Within SevenNet-0 (machine-learned potential), Zn5S3Se2 in No. 160 is found to have a volume of the conventional unit cell (hexagonal axes) of 647.1 Å³ and a number of atoms in the cell of 30.
GaLaSr2S5 in No. 62 was studied in r2SCAN, where its volume of the conventional unit cell equals 891.4 Å³ and its number of formula units Z equals 4.
Within r2SCAN, In3SbP2As2 in Amm2 is found to have a volume of the conventional unit cell of 455.1 Å³ and a number of formula units Z of 2.
Within r2SCAN, AuPdNb in No. 62 is found to have a volume of the conventional unit cell (12 atoms) of 196.0 Å³.
Within AM05, TaInTe4 in No. 13 is found to have a volume of the conventional unit cell of 363.9 Å³ and a number of formula units Z of 2.
Al2Nb in No. 180 was studied in PBEsol, where its volume of the conventional unit cell equals 149.4 Å³ and its number of atoms in the cell equals 9.
Within r2SCAN, FeSb2O6 in P42/mnm is found to have a volume of the conventional unit cell (Z = 2) of 206.6 Å³.
Within LDA, Cu is found to have a volume of the conventional unit cell (4 atoms) of 43.57 Å³.
Within r2SCAN, Al2Ca3Te6 in No. 146 is found to have a volume of the conventional unit cell (hexagonal axes) of 1268 Å³, a number of formula units Z of 3 and a volume per atom of 38.42 Å³.
Cd2YLa in No. 225 was studied in PET-OMat-S (machine-learned potential), where its volume of the conventional unit cell (16 atoms) equals 459.5 Å³ and its volume per atom equals 28.72 Å³.
Within PBEsol, Au4BP in P4/mmm is found to have a volume of the conventional unit cell (Z = 1) of 97.84 Å³ and a volume per atom of 16.31 Å³.
Within MACE-MPA-0 (machine-learned potential), SnCuZr in No. 62 is found to have a volume of the conventional unit cell of 228.8 Å³ and a number of atoms in the cell of 12.
Within rev-vdW-DF2, PrFe4P12 in Im-3 is found to have a volume of the conventional unit cell of 475.7 Å³ and a number of formula units Z of 2.
Within HISS, InTiF6 in No. 166 is found to have a volume of the conventional unit cell (hexagonal axes) of 300.8 Å³ and a number of atoms in the cell of 24.
Within PET-OMat-S (machine-learned potential), Ru6Nb3Ta in No. 38 is found to have a volume of the conventional unit cell of 319.0 Å³, a number of formula units Z of 2 and a volume per atom of 15.95 Å³.
Within r2SCAN+rVV10, RbLa(SeO3)2 in C2/c is found to have a volume of the conventional unit cell of 689.6 Å³ and a number of formula units Z of 4.